compound  symmetry  case  theory  remark  result
tetragonal Cu$_{11}$ZnCa$_2$Ge$_4$  I4/mmm  -  hybrid DFT (HSE06)  -  mean density of states in a window of roughly ±0.4 eV centred on E$_F$ 0.231 states/eV per atom
cubic Ag$_4$MgCa  F-43m  -  MS-B86bl  -  mean density of states in a window of roughly ±0.4 eV centred on E$_F$ 0.466 states/eV per atom
orthorhombic WMoSn$_2$O$_8$  Imm2  1/1 superlattice  DFT (PBEsol)  -  mean density of states in a window of roughly ±0.4 eV centred on E$_F$ 0.361 states/eV per atom; electron spin polarization in an energy window around E$_F$ 12.33 %; largest atomic spin magnetic moment 1.818 μ_B
tetragonal CuBaO$_2$  P4/mmm  -  HSE03  -  mean density of states in a window of roughly ±0.4 eV centred on E$_F$ 0.154 states/eV per atom
hexagonal Ni$_6$Pt$_2$LaCaB$_2$  P6/mmm  (0001) biaxial strain, ε$_∥$ = +2%, ε$_⊥$ = 0  WC  -  mean density of states in a window of roughly ±0.4 eV centred on E$_F$ 0.495 states/eV per atom; strain energy E$_s$ 11.68 meV per atom; half-trace of the in-plane stress tensor (compression negative) 7.009 GPa
orthorhombic HgZn$_2$Co$_3$Zr$_3$  Amm2  33% unlike-species pairs, Amm2 ordering  DFT (r2SCAN)  -  mean density of states in a window of roughly ±0.4 eV centred on E$_F$ 0.751 states/eV per atom; electron spin polarization in an energy window around E$_F$ -13.02 %; largest atomic spin magnetic moment 0.880 μ_B
Sc4SiSe2S  Pmmm  -  r2SCAN+rVV10  -  mean density of states in a window of roughly ±0.4 eV centred on E$_F$ 0.399 states/eV per atom
SrLaPd6Au4  Immm  -  hybrid DFT (HSE06)  doubtful: the average over energy may be far from the value at the Fermi level itself, and can even change the other way  mean density of states in a window of roughly ±0.4 eV centred on E$_F$ 0.277 states/eV per atom
rhombohedral Sn$_3$Bi$_2$P$_6$  R3m  at the lattice parameters of Bi$_2$Sn$_3$As$_6$  DFT (PBEsol)  -  mean density of states in a window of roughly ±0.4 eV centred on E$_F$ 0.252 states/eV per atom
HfTaNb₂S₈  C2/m  (100) plane strained biaxially by +2%  rVV10  -  mean density of states in a window of roughly ±0.4 eV centred on E$_F$ 0.435 states/eV per atom; strain energy E$_s$ 8.807 meV per atom; half-trace of the in-plane stress tensor (compression negative) 3.252 GPa
PtPdCu6  P4/mmm  neutral Pd-on-Pt antisite, 32-atom cell  HISS  -  mean density of states in a window of roughly ±0.4 eV centred on E$_F$ 0.217 states/eV per atom
orthorhombic In$_3$Zn$_4$La$_2$Mg  C222  Au$_\text{In}$ (4-fold site), sublattice concentration 1/9  DFT-LDA  -  mean density of states in a window of roughly ±0.4 eV centred on E$_F$ 0.484 states/eV per atom
cubic Zn$_3$Zr$_3$N  Fd-3m  Sb$_\text{Zn}$ (12-fold site), sublattice concentration 1/12  HISS  -  mean density of states in a window of roughly ±0.4 eV centred on E$_F$ 0.465 states/eV per atom
cubic SnPtTi$_6$  Pm-3  -  BEEF-vdW  -  mean density of states in a window of roughly ±0.4 eV centred on E$_F$ 1.233 states/eV per atom
tetragonal Mo$_5$WNb$_4$  P4/mmm  -  BEEF-vdW  -  mean density of states in a window of roughly ±0.4 eV centred on E$_F$ 0.623 states/eV per atom
tetragonal IrYSi$_3$  I4mm  Ge$_\text{Si}$ (5-fold site), sublattice concentration 1/15  rMS-RPBEl  -  mean density of states in a window of roughly ±0.4 eV centred on E$_F$ 0.284 states/eV per atom